DFT results

When Tl2RuCl2Br4 (space group #12) is calculated with PBEsol (remark: another spin order may be lower), the magnetic moment is 2.00 μB/formula unit.

We ran PBEsol on rhombohedral TiV$_{2}$CrN$_{4}$ (space group R3m) (remark: another spin order may be lower) and found that its magnetic moment is 1.69 μB/formula unit.

When triclinic Al$_{10}$Ge$_{2}$O$_{19}$ (space group P1) is calculated with r²SCAN, the magnetic moment is 0.00 μB/formula unit.

When tetragonal MgBeF$_{4}$ (space group I$\bar{4}$) is calculated with HSE06, the magnetic moment is 0.00 μB/formula unit.